1. Rb3Na(BO3)2 (P-3m1): r2SCAN meta-GGA V$_{zz}$(Na) 0.26 ×10²¹ V/m², EFG asymmetry parameter η at the Na site 0.01, magnitude of C$_{Q}$(Na) 0.653 MHz, highest ν$_{NQR}$(Na) 0.326 MHz, V$_{zz}$(B) 2.66 ×10²¹ V/m², EFG asymmetry parameter η at the B site 0.00